Computed values

Within r2SCAN meta-GGA, LaY3Hf2Ta2N10 (space group Amm2) is found to have a unit cell volume (36 atoms) of 472.3 Å³.
Zn3As2 (space group Pn-3m) was studied in PBE+D3, where its unit cell volume equals 201.5 Å³, its number of atoms in the cell equals 10 and its volume per atom equals 20.15 Å³.
Within PBE+U, GdNi9Si2 (space group I4_1/amd) is found to have a conventional cell volume of 589.4 Å³, a number of formula units Z of 4 and a volume per atom of 12.28 Å³.
Within HSE06 hybrid DFT, high-pressure clinoenstatite (MgSiO3) is found to have a unit cell volume (Z = 8) of 405.8 Å³.
NaRh2Sb (space group Fm-3m) was studied in r2SCAN+rVV10, where its unit-cell volume equals 249.6 Å³ and its number of formula units Z equals 4.
Within r2SCAN meta-GGA, LiBr (space group P6_3/mmc) is found to have a unit cell volume of 82.80 Å³, a number of formula units Z of 2 and a volume per atom of 20.70 Å³.
NaBiTi2O6 (space group P4mm) was studied in HISS, where its cell volume (Z = 1) equals 125.4 Å³.
Rb2AgU2S6 (space group C2/m) was studied in r2SCAN+rVV10, where its conventional cell volume equals 633.4 Å³ and its number of atoms in the cell equals 22.
Within r2SCAN+rVV10, YAg3P2S8 (space group C2/c) is found to have a unit-cell volume of 1215 Å³ and a number of atoms in the cell of 56.
Within optB86b-vdW, Cs2La2GeS2 (space group R-3m) is found to have a volume of the unit cell (hexagonal axes, 21 atoms) of 801.6 Å³.
Within PET-MAD-S 1.6+D3(BJ) (machine-learned potential), Rb2LiPF6 (space group Fm-3m) is found to have a unit-cell volume (40 atoms) of 553.7 Å³ and a volume per atom of 13.84 Å³.
Within MACE-MPA-0 (machine-learned potential), Ga2AlAsTe2S (space group Cm) is found to have a unit cell volume of 391.0 Å³ and a number of formula units Z of 2.
Ti3PtSi4 (space group Pm) was studied in MACE-MPA-0 (machine-learned potential), where its unit cell volume (Z = 1) equals 117.0 Å³ and its volume per atom equals 14.63 Å³.
Within HSE06 hybrid DFT, InGa3N4 (space group Cm) is found to have a cell volume of 197.4 Å³ and a number of formula units Z of 2.
ordered Ba0.5Sr0.5MnO3 (space group P6_3/mmc) was studied in r2SCAN+U, where its unit cell volume equals 245.0 Å³ and its number of atoms in the cell equals 20.
Within r2SCAN meta-GGA, Mn2AuC (space group P6_3/mmc) is found to have a cell volume (Z = 2) of 98.08 Å³.
Within DFT-LDA, MnV2O6 (space group C2/m) is found to have a volume of the conventional unit cell (Z = 2) of 213.4 Å³ and a volume per atom of 11.86 Å³.
Within PET-OMAD-S (machine-learned potential), LaIrPdSb2 (space group P4/nmm) is found to have a cell volume of 219.7 Å³ and a number of atoms in the cell of 10.
Ti2Fe2NiSi (space group Cmcm) was studied in r2SCAN meta-GGA, where its volume of the conventional unit cell (Z = 4) equals 305.8 Å³.
SnZn4SeTe4 (space group R3m) was studied in DFT-LDA, where its unit-cell volume (hexagonal axes, 30 atoms) equals 738.4 Å³.
AlNbO4 (space group F-43m) was studied in HSE06 hybrid DFT, where its volume of the conventional unit cell equals 561.3 Å³ and its number of formula units Z equals 4.
Within SevenNet-l3i5 (machine-learned potential), Mn2Cd2SSe3 (space group R3m) (remark: not the ground state) is found to have a cell volume V (hexagonal axes) of 512.0 Å³ and a number of formula units Z of 3.
Within PET-OMAD-S (machine-learned potential), RuPd3 (space group Pm-3m) is found to have a cell volume (4 atoms) of 56.74 Å³.
Ti(SeO3)2 (space group P-3) was studied in r2SCAN+D4, where its volume of the unit cell (9 atoms) equals 127.0 Å³.